Q: What does r²SCAN give for orthorhombic Sc2Se3 (No. 70)?
A: The implicit (volume expansion) part of the temperature derivative of the energy gap at 300 K is 0.11 meV/K, the band gap shift due to zero-point lattice expansion is 17 meV and the thermal expansion contribution to the band gap renormalization at 300 K (including zero-point expansion) is 41 meV.

Task: estimate the r²SCAN result for monoclinic Sr3Al2As4 (No. 15).
Answer: rate of change of band-gap energy with temperature at 300 K -0.21 meV/K, band gap ZPR -68 meV, ΔEg at 300 K relative to the static-lattice gap -104 meV, ΔEg (0 K → 300 K) -36 meV and average electronic contribution to the dielectric constant 8.00

Q: What does r²SCAN give for wurtzite CdSe (P63mc)?
A: The implicit (volume expansion) part of the temperature derivative of the energy gap at 300 K is -0.04 meV/K, the band gap shift due to zero-point lattice expansion is -8 meV and the thermal expansion contribution to the band gap renormalization at 300 K (including zero-point expansion) is -14 meV.

Q: What does r²SCAN give for cubic ordered Cd0.25Zn0.75Se (No. 215)?
A: The rate of change of band-gap energy with temperature at 300 K is -0.37 meV/K, the band gap ZPR is -72 meV, the ΔEg at 300 K relative to the static-lattice gap is -150 meV, the ΔEg (0 K → 300 K) is -78 meV and the average electronic contribution to the dielectric constant is 6.50.

Task: estimate the r²SCAN result for monoclinic IrSiS (No. 14).
Answer: constant-volume temperature coefficient of the bandgap at 300 K -0.41 meV/K, fixed-lattice el-ph contribution to ΔEg(ZPR) -91 meV and electron-phonon renormalization of the band gap at 300 K (fixed lattice) -166 meV

Q: What does r²SCAN give for orthorhombic Sr2ZnS3 (No. 62)?
A: The implicit (volume expansion) part of the temperature derivative of the energy gap at 300 K is 0.05 meV/K, the band gap shift due to zero-point lattice expansion is 7 meV and the thermal expansion contribution to the band gap renormalization at 300 K (including zero-point expansion) is 21 meV.

Q: What does r²SCAN give for ilmenite-type CuVO3 (No. 148)?
A: The constant-volume temperature coefficient of the bandgap at 300 K is -0.31 meV/K, the fixed-lattice el-ph contribution to ΔEg(ZPR) is -127 meV and the electron-phonon renormalization of the band gap at 300 K (fixed lattice) is -179 meV.

Task: estimate the r²SCAN result for Ca3(BO3)2 (R-3c).
Answer: rate of change of band-gap energy with temperature at 300 K -1.26 meV/K, band gap ZPR -701 meV, ΔEg at 300 K relative to the static-lattice gap -912 meV, ΔEg (0 K → 300 K) -211 meV and average electronic contribution to the dielectric constant 3.00

Q: What does r²SCAN give for Cu2Ga2TeS3 (C2)?
A: The implicit (volume expansion) part of the temperature derivative of the energy gap at 300 K is -0.06 meV/K, the band gap shift due to zero-point lattice expansion is -21 meV and the thermal expansion contribution to the band gap renormalization at 300 K (including zero-point expansion) is -26 meV.

Q: What does r²SCAN give for high-temperature BaSiO3?
A: The constant-volume temperature coefficient of the bandgap at 300 K is -1.48 meV/K, the fixed-lattice el-ph contribution to ΔEg(ZPR) is -623 meV and the electron-phonon renormalization of the band gap at 300 K (fixed lattice) is -921 meV.

Q: What does r²SCAN give for wurtz-stannite Cu2HgSiS4?
A: The implicit (volume expansion) part of the temperature derivative of the energy gap at 300 K is -0.10 meV/K, the band gap shift due to zero-point lattice expansion is -23 meV and the thermal expansion contribution to the band gap renormalization at 300 K (including zero-point expansion) is -42 meV.

Task: estimate the r²SCAN result for half-Heusler LiCdAs.
Answer: constant-volume temperature coefficient of the bandgap at 300 K -0.05 meV/K, fixed-lattice el-ph contribution to ΔEg(ZPR) -27 meV and electron-phonon renormalization of the band gap at 300 K (fixed lattice) -34 meV